- FeIr7 intermetallic (space group Fm-3m, #225): r2SCAN TD-DFT reflectivity R at λ = 58.4 nm 30.1 %, TD-DFT reflectivity R at λ = 30.4 nm 2.63 %, absorption length at 58.4 nm (TDDFT) 3.7 nm, absorption length at 30.4 nm (TDDFT) 13.5 nm